Simulation summary

Calculations on tetragonal Rh$_{4}$ScSn$_{6}$ (I$\bar{4}$2m) with r2SCAN yield a mean Bader basin volume (Sc) of 13.3 Å³, a mean Bader basin volume (Rh) of 20.4 Å³ and a mean Bader basin volume (Sn) of 22.2 Å³.
With r2SCAN+U, we obtain for triclinic Al$_{2}$CaF$_{4}$H$_{2}$MnNa$_{2}$O$_{10}$P$_{2}$ (P$\bar{1}$) an electrons per atom (filled shells, Mn 3d) of 5.1, a band centre from the valence band top (filled shells, Mn 3d) of -1.94 eV, an electrons per atom (filled shells, Al 3p) of 0.7, a band centre from the valence band top (filled shells, Al 3p) of -5.80 eV, an electrons per atom (filled shells, H 1s) of 0.3 and a band centre from the valence band top (filled shells, H 1s) of -6.77 eV.